With r²SCAN with HSE06 band edges, we obtain for an interstitial Ar atom in B-tantala (space group C2/c) (in the growth environment that most promotes this defect) (remark: further charges may be stable) an energy of formation for net charge +3 with the electron chemical potential at the VBM of 0.22 eV, an energy of formation for net charge +2 with the electron chemical potential at the VBM of 1.84 eV, an energy of formation for net charge +1 with the electron chemical potential at the VBM of 3.68 eV, an energy of formation for net charge 0 with the electron chemical potential at the VBM of 5.04 eV and an energy of formation for net charge -1 with the electron chemical potential at the VBM of 9.79 eV. With r²SCAN+rVV10 with HSE06 band edges, we obtain for Br on the S site in monoclinic Ge₂P₂S₆ (space group Pc) (Wyckoff 2a (0.97, 0.23, 0.55), at the chemical potential limit that most favors the defect) an energy of formation for net charge +1 with the electron chemical potential at the VBM of 0.04 eV and an energy of formation for net charge -1 with the electron chemical potential at the VBM of 2.78 eV. Calculations on C on the In site in cubic ZrAuIn intermetallic (space group F-43m) (in the growth environment that most promotes this defect) with r²SCAN with HSE06 band edges yield an energy of formation for net charge +1 with the electron chemical potential at the VBM of 5.54 eV, an energy of formation for net charge 0 with the electron chemical potential at the VBM of 5.86 eV, an energy of formation for net charge -1 with the electron chemical potential at the VBM of 6.26 eV and an energy of formation for net charge -2 with the electron chemical potential at the VBM of 6.86 eV. Calculations on a vacant Na site in hexagonal Na₆MgS₄ (sodium magnesium sulfide) (space group P6₃mc) (6c site at fractional coordinates (0.47, 0.53, 0.33), growth optimized for forming this defect) with r²SCAN with HSE06 band edges (remark: further charges may be stable) yield an energy of formation for net charge 0 with the electron chemical potential at the VBM of 0.97 eV and an energy of formation for net charge -1 with the electron chemical potential at the VBM of 2.06 eV. Calculations on Mo on In's site in zinc-blende InAs (space group F-43m) (in the growth that favours it most) with r²SCAN+rVV10 with HSE06 band edges (remark: further charges may be stable) yield an energy of formation for net charge +3 with the electron chemical potential at the VBM of 2.56 eV, an energy of formation for net charge +2 with the electron chemical potential at the VBM of 2.09 eV and an energy of formation for net charge +1 with the electron chemical potential at the VBM of 1.64 eV. Calculations on a Si antisite on the N site in orthorhombic Si₂(CN₂)N₂ (space group Aea2) (8b site (0.03, 0.09, 0.06), in equilibrium with the compound's decomposition products) with r²SCAN with HSE06 band edges (remark: further charges may be stable) yield an energy of formation for net charge +3 with the electron chemical potential at the VBM of 2.67 eV, an energy of formation for net charge +2 with the electron chemical potential at the VBM of 3.98 eV, an energy of formation for net charge +1 with the electron chemical potential at the VBM of 4.96 eV, an energy of formation for net charge 0 with the electron chemical potential at the VBM of 7.36 eV and an energy of formation for net charge -1 with the electron chemical potential at the VBM of 11.24 eV. With r²SCAN with HSE06 band edges, we obtain for a La antisite on the Ta site in monoclinic LaTa₃O₉ (lanthanum tantalum oxide) (space group C2/m) (4i site at (0.25, 0, 0.73), under the growth conditions most favorable for the defect) an energy of formation for net charge +1 with the electron chemical potential at the VBM of 4.29 eV and an energy of formation for net charge -2 with the electron chemical potential at the VBM of 7.11 eV. With r²SCAN with HSE06 band edges, we obtain for Pm on Cd's site in Cu2CdGeTeS3 (space group Cm) (in the growth that favours it most) an energy of formation for net charge +1 with the electron chemical potential at the VBM of 0.71 eV, an energy of formation for net charge 0 with the electron chemical potential at the VBM of 1.90 eV and an energy of formation for net charge -1 with the electron chemical potential at the VBM of 3.27 eV. Calculations on Sb on the Sn site in half-Heusler TaCoSn (in the growth environment that most promotes this defect) with r²SCAN with HSE06 band edges (remark: further charges may be stable) yield an energy of formation for net charge +1 with the electron chemical potential at the VBM of -1.28 eV and an energy of formation for net charge 0 with the electron chemical potential at the VBM of 0.23 eV. With r²SCAN+rVV10 with HSE06 band edges, we obtain for Cl on the O site in monoclinic C₇H₇LiO₄ (space group P2₁/c) (defect on 4e at 0.07, 0.14, 0.79, at the chemical potentials of the phases the host would decompose to) (remark: further charges may be stable) an energy of formation for net charge 0 with the electron chemical potential at the VBM of 3.29 eV. With r²SCAN with HSE06 band edges, we obtain for Na on K's site in KNaNdTaO5 (space group P4/nmm) (in the growth that favours it most) an energy of formation for net charge 0 with the electron chemical potential at the VBM of 0.52 eV. Calculations on P on the S site in monoclinic Bi₂AsS₂ (space group C2/m) (4i site at (0.47, 0, 0.76), under the growth conditions most favorable for the defect) with r²SCAN+rVV10 with HSE06 band edges yield an energy of formation for net charge 0 with the electron chemical potential at the VBM of 0.91 eV and an energy of formation for net charge -1 with the electron chemical potential at the VBM of 0.92 eV.